[r2SCAN] Li2InNpO6 (#146): electric field gradient V_zz at In = -0.157 ×10²¹ V/m², In-site field-gradient asymmetry parameter = 0.00, In quadrupolar coupling magnitude = 2.94 MHz, highest nuclear quadrupole resonance frequency of indium = 0.489 MHz, electric field gradient V_zz at Np = -5.68 ×10²¹ V/m², Np-site field-gradient asymmetry parameter = 0.00
[r2SCAN+rVV10] GaTeCl (Pnnm): electric field gradient V_zz at Ga = 1.57 ×10²¹ V/m², Ga-site field-gradient asymmetry parameter = 0.23, Ga quadrupolar coupling magnitude = 6.49 MHz, highest nuclear quadrupole resonance frequency of gallium = 3.27 MHz, electric field gradient V_zz at Te = -21.4 ×10²¹ V/m², Te-site field-gradient asymmetry parameter = 0.10
[r2SCAN] TaCuZn (#107): electric field gradient V_zz at Ta = 15.5 ×10²¹ V/m², Ta-site field-gradient asymmetry parameter = 0.00, Ta quadrupolar coupling magnitude = 1191 MHz, highest nuclear quadrupole resonance frequency of tantalum = 255 MHz, electric field gradient V_zz at Cu = -1.37 ×10²¹ V/m², Cu-site field-gradient asymmetry parameter = 0.00
[r2SCAN] Ca2Pd4GeP3 (#115): electric field gradient V_zz at Ca = 0.85 ×10²¹ V/m², Ca-site field-gradient asymmetry parameter = 0.76, Ca quadrupolar coupling magnitude = 0.837 MHz, highest nuclear quadrupole resonance frequency of calcium = 0.168 MHz, electric field gradient V_zz at Ge = -12.5 ×10²¹ V/m², Ge-site field-gradient asymmetry parameter = 0.00
[r2SCAN] α′-Ag3In (#221): electric field gradient V_zz at Ag = -2.98 ×10²¹ V/m², Ag-site field-gradient asymmetry parameter = 0.00, electric field gradient V_zz at In = 0.00 ×10²¹ V/m²
[r2SCAN] Fe7Rh (#229): electric field gradient V_zz at Rh = 0.00 ×10²¹ V/m²
[r2SCAN] Sc2Cu6Zn (#164): electric field gradient V_zz at Sc = 0.24 ×10²¹ V/m², Sc-site field-gradient asymmetry parameter = 0.00, Sc quadrupolar coupling magnitude = 1.26 MHz, highest nuclear quadrupole resonance frequency of scandium = 0.270 MHz, electric field gradient V_zz at Cu = 2.31 ×10²¹ V/m², Cu-site field-gradient asymmetry parameter = 0.50
[r2SCAN] TaFeZn (R-3m): electric field gradient V_zz at Fe = -3.74 ×10²¹ V/m², Fe-site field-gradient asymmetry parameter = 0.54
[r2SCAN] WRuRhIr (Pmmm): electric field gradient V_zz at W = 2.39 ×10²¹ V/m², electric field gradient V_zz at Ru = -2.02 ×10²¹ V/m², Ru-site field-gradient asymmetry parameter = 0.87, Ru quadrupolar coupling magnitude = 22.4 MHz, highest nuclear quadrupole resonance frequency of ruthenium = 6.06 MHz
[r2SCAN] Ba5CaMg3 (#193): electric field gradient V_zz at Ca = -1.20 ×10²¹ V/m², Ca-site field-gradient asymmetry parameter = 0.27, Ca quadrupolar coupling magnitude = 1.19 MHz, highest nuclear quadrupole resonance frequency of calcium = 0.252 MHz, electric field gradient V_zz at Mg = -0.42 ×10²¹ V/m², Mg-site field-gradient asymmetry parameter = 0.25
[r2SCAN] Mo3Zn3N (Fd-3m): electric field gradient V_zz at Mo = 3.50 ×10²¹ V/m², Mo-site field-gradient asymmetry parameter = 0.44, Mo quadrupolar coupling magnitude = 1.86 MHz, highest nuclear quadrupole resonance frequency of molybdenum = 0.539 MHz, electric field gradient V_zz at N = 0.23 ×10²¹ V/m², N-site field-gradient asymmetry parameter = 0.00
[r2SCAN+rVV10] C8H4N2 (#31): electric field gradient V_zz at N = -8.14 ×10²¹ V/m², N-site field-gradient asymmetry parameter = 0.13, N quadrupolar coupling magnitude = 4.02 MHz, highest nuclear quadrupole resonance frequency of nitrogen = 3.15 MHz
[r2SCAN] YMgAl (#194): electric field gradient V_zz at Y = -4.61 ×10²¹ V/m², Y-site field-gradient asymmetry parameter = 0.00, electric field gradient V_zz at Mg = 0.09 ×10²¹ V/m², Mg-site field-gradient asymmetry parameter = 0.00, Mg quadrupolar coupling magnitude = 0.441 MHz, highest nuclear quadrupole resonance frequency of magnesium = 0.132 MHz
[r2SCAN] Ag2CuAsO4 (#1): electric field gradient V_zz at Cu = 2.61 ×10²¹ V/m², Cu-site field-gradient asymmetry parameter = 0.67, Cu quadrupolar coupling magnitude = 13.9 MHz, highest nuclear quadrupole resonance frequency of copper = 7.43 MHz, electric field gradient V_zz at As = 3.10 ×10²¹ V/m², As-site field-gradient asymmetry parameter = 0.87
[r2SCAN] K2PaSbO6 (#123): electric field gradient V_zz at Sb = 14.4 ×10²¹ V/m², Sb-site field-gradient asymmetry parameter = 0.00, Sb quadrupolar coupling magnitude = 189 MHz, highest nuclear quadrupole resonance frequency of antimony = 56.8 MHz
[r2SCAN] NdMgGa (#189): electric field gradient V_zz at Mg = -0.46 ×10²¹ V/m², Mg-site field-gradient asymmetry parameter = 0.47, Mg quadrupolar coupling magnitude = 2.22 MHz, highest nuclear quadrupole resonance frequency of magnesium = 0.639 MHz
[r2SCAN] NaTl2Rh3O8 (#160): electric field gradient V_zz at Na = -0.29 ×10²¹ V/m², Na-site field-gradient asymmetry parameter = 0.00, Na quadrupolar coupling magnitude = 0.736 MHz, highest nuclear quadrupole resonance frequency of sodium = 0.368 MHz, electric field gradient V_zz at Rh = 5.58 ×10²¹ V/m², Rh-site field-gradient asymmetry parameter = 0.61
[r2SCAN+rVV10] LaIn3Se6 (#11): electric field gradient V_zz at La = 5.02 ×10²¹ V/m², La-site field-gradient asymmetry parameter = 0.34, La quadrupolar coupling magnitude = 25.0 MHz, highest nuclear quadrupole resonance frequency of lanthanum = 5.30 MHz
[r2SCAN] CaAg3Al (#194): electric field gradient V_zz at Al = 0.30 ×10²¹ V/m², Al-site field-gradient asymmetry parameter = 0.00, Al quadrupolar coupling magnitude = 1.07 MHz, highest nuclear quadrupole resonance frequency of aluminum = 0.322 MHz
[r2SCAN] Pd8Ge2Sb (#12): electric field gradient V_zz at Ge = -2.95 ×10²¹ V/m², Ge-site field-gradient asymmetry parameter = 0.56, Ge quadrupolar coupling magnitude = 14.0 MHz, highest nuclear quadrupole resonance frequency of germanium = 2.27 MHz, electric field gradient V_zz at Sb = -10.2 ×10²¹ V/m², Sb-site field-gradient asymmetry parameter = 0.75
[r2SCAN+U] CdNpTiO6 (#163): electric field gradient V_zz at Cd = 0.68 ×10²¹ V/m², Cd-site field-gradient asymmetry parameter = 0.00, electric field gradient V_zz at Ti = 1.83 ×10²¹ V/m², Ti-site field-gradient asymmetry parameter = 0.00, Ti quadrupolar coupling magnitude = 10.9 MHz, highest nuclear quadrupole resonance frequency of titanium = 2.34 MHz
[r2SCAN+U] K4SrNp3O12 (Im-3m): electric field gradient V_zz at K = 1.27 ×10²¹ V/m², K-site field-gradient asymmetry parameter = 0.00, K quadrupolar coupling magnitude = 1.85 MHz, highest nuclear quadrupole resonance frequency of potassium = 0.926 MHz, electric field gradient V_zz at Sr = 0.00 ×10²¹ V/m²
[r2SCAN] LaCrO4(OH) (#14): electric field gradient V_zz at La = -6.10 ×10²¹ V/m², La-site field-gradient asymmetry parameter = 0.82, La quadrupolar coupling magnitude = 30.4 MHz, highest nuclear quadrupole resonance frequency of lanthanum = 6.03 MHz, electric field gradient V_zz at Cr = 0.96 ×10²¹ V/m², Cr-site field-gradient asymmetry parameter = 0.91
[r2SCAN] Pt3ZnB (C2/m): electric field gradient V_zz at Zn = -2.41 ×10²¹ V/m², Zn-site field-gradient asymmetry parameter = 0.14, Zn quadrupolar coupling magnitude = 7.11 MHz, highest nuclear quadrupole resonance frequency of zinc = 2.12 MHz, electric field gradient V_zz at B = 0.26 ×10²¹ V/m²